DFT results

| crystal | space group | method | E_coh/V (DMC) [eV/Å³] |
|---|---|---|---|
| Al2 O7 Si2 | C2/c | derived from r²SCAN and from diffusion Monte Carlo on cohesion (with LDA's fixed nodes) | 0.617 |